{"formula": "cesium thallium fluoride (CsTl₂F₇)", "sg": "Cmmm", "xc": "r2SCAN shifted to the HSE06 gap", "energy at which direct absorption first reaches 1 per micrometre [eV]": 4.54, "calculated absorption edge offset above Eg [eV]": 0.66, "energy at which direct absorption first reaches 10 per micrometre [eV]": 5.11, "589 nm absorption coefficient due to k-conserving transitions [per μm]": 0.00, "theoretical maximum power conversion efficiency of a 0.5 μm thick solar cell from direct absorption [%]": 0.0}
{"formula": "Sc4Ni2PdAg", "sg": "R-3m", "xc": "DFT (r2SCAN)", "colour parameter L*": 71, "a* (CIELAB colour)": -1, "b* value": 8, "CIELAB chroma C*": 8}
{"formula": "Sr2Ag3AlGe4", "sg": "P-4m2", "xc": "DFT (r2SCAN)", "ΔEf [eV atom⁻¹]": -0.34}
{"formula": "MgGeO₃ ilmenite", "case": "H in an interstitial position, in the growth that favours it most", "xc": "r2SCAN with HSE06 band edges", "defect formation energy ΔHD,q (q = +1, EF = EV) [eV]": -2.04, "defect formation energy ΔHD,q (q = -1, EF = EV) [eV]": 8.49}
{"formula": "F-43m GaAs(111)B on F-43m AlP(111)A, fit 3", "xc": "r2SCAN+rVV10", "remark": "not checked against measurements", "valence-band offset (film minus the substrate) [eV]": 1.14}
{"formula": "indium tin bromide (InSnBr₃)", "sg": "C2/m", "xc": "hybrid DFT (HSE06)", "mass density [g/cm^3]": 4.104, "average nearest-neighbor distance ⟨dNN⟩ [Å]": 2.924, "unit cell dimension b [Å]": 4.403, "lattice constant c [Å]": 12.91, "β (conventional cell) [°]": 111.6, "mean Br NN distance [Å]": 2.911}
{"formula": "intermetallic SrAg₄Sn₂", "sg": "P4₂/mnm", "xc": "DFT (r2SCAN)", "colour parameter L*": 81, "a* (CIELAB colour)": -2, "b* value": 4, "CIELAB chroma C*": 4}
{"formula": "C2/m CuAl(11-2) on R-3m PdCoO2(01-12)", "xc": "r2SCAN+rVV10", "work of separation per unit area [J/m^2]": 2.49, "minimum interfacial distance [Å]": 1.81, "contact potential across the interface [eV]": -0.664}